According to r2SCAN meta-GGA, tetragonal Ti-Li compound TiLi [P4/nmm] has a cell volume of 74.48 Å³ and a number of formula units Z of 2.

At the r2SCAN meta-GGA level, monoclinic K3BP2 [C2/c] shows a unit cell volume (Z = 4) of 695.3 Å³ and a volume per atom of 28.97 Å³.

According to HSE06 hybrid DFT, Hg3BeS2Se2 [Cmm2] has a unit cell volume (Z = 2) of 386.1 Å³.

At the r2SCAN meta-GGA level, Sr2Ag5Zn5 [Pmmm] shows a unit cell volume (12 atoms) of 238.8 Å³ and a volume per atom of 19.90 Å³.

According to r2SCANh, monoclinic Sr2CdGe3(PO4)6 [C2/c] has a unit cell volume of 1718 Å³ and a number of formula units Z of 4.

At the DFT (PBEsol) level, tetragonal Au-In compound Au8In [I4/mmm] shows a volume of the conventional unit cell (18 atoms) of 313.1 Å³ and a volume per atom of 17.39 Å³.

At the r2SCAN+rVV10 level, monoclinic WReON3H2 [Pm] shows a unit cell volume (Z = 1) of 73.52 Å³ and a volume per atom of 9.190 Å³.

At the TM level, tetragonal Hf-Ru-Cu compound HfRu2Cu [P4/mmm] shows a unit cell volume (4 atoms) of 57.84 Å³ and a volume per atom of 14.46 Å³.